formula; symmetry; functional; remark; result
Ba3NiIrO6; R-3c; r2SCAN; another spin order may be lower; magnetic moment 1.00 μB per formula unit
FePd; R-3m; PBE; -; net magnetic moment 3.16 μB/formula unit
VBi2FeO6; C2/c; r2SCAN; another spin order may be lower; total magnetic moment 5.07 μB per formula unit
NbRu3SnSb3; R3; r²SCAN+rVV10; -; net magnetic moment 0.00 μB/formula unit